DFT results

Cu3InSb2 (I4/mmm) by rev-vdW-DF2 => cell volume 238.1 Å³, number of formula units Z 2
Na<sub>4</sub>CrF<sub>6</sub> (P4/mmm, #123) by r2SCANh => cell volume (Z = 1) 182.4 Å³
Ti2Pt12ZnGa (I4/mmm) by PBEsol => cell volume (Z = 2) 471.0 Å³, volume per atom 14.72 Å³
SiIn (Fm-3m, #225) by PBE => cell volume (Z = 4) 179.1 Å³, volume per atom 22.38 Å³
Na<sub>2</sub>AlGaTe<sub>4</sub> (I-42m, #121) by SevenNet-l3i5+D3(BJ) (machine-learned potential) => cell volume 434.9 Å³, number of formula units Z 2
Cs<sub>2</sub>Rb<sub>2</sub>Fe<sub>3</sub>O<sub>5</sub> (P-1, #2) by PBE+U => cell volume 533.3 Å³, number of atoms in the cell 24
TaNbCo<sub>4</sub>B<sub>4</sub> (Cmmm, #65) by PBEsol => cell volume 188.5 Å³, number of formula units Z 2, volume per atom 9.424 Å³
CsZnVO<sub>4</sub> (Pna2<sub>1</sub>, #33) by PBE+U => cell volume 544.6 Å³, number of formula units Z 4
UAs<sub>2</sub> (P4/nmm, #129) by r2SCAN (remark: doubtful) => cell volume (Z = 2) 131.8 Å³, volume per atom 21.97 Å³
PbCaV2O6 (P4/mmm) by SevenNet-0 (machine-learned potential) => cell volume (Z = 1) 118.2 Å³
In<sub>2</sub>AlSb<sub>3</sub> (I4/mmm, #139) by PBEsol => cell volume (12 atoms) 312.3 Å³
Ba2AgO3 (Immm) by r2SCAN => cell volume (12 atoms) 218.2 Å³, volume per atom 18.18 Å³
Bi<sub>2</sub>SbSe<sub>5</sub> (C2/m, #12) by r2SCAN => cell volume 1023 Å³, number of formula units Z 4
Ti<sub>2</sub>WNi (P4/mmm, #123) by EAM (force field) => cell volume (4 atoms) 62.37 Å³
BSbO4 (F-43m) by WC => cell volume 456.1 Å³, number of atoms in the cell 24, volume per atom 19.00 Å³
Ba<sub>2</sub>NiAlN<sub>3</sub> (P2<sub>1</sub>/c, #14) by r2SCAN+rVV10 => cell volume 507.1 Å³, number of formula units Z 4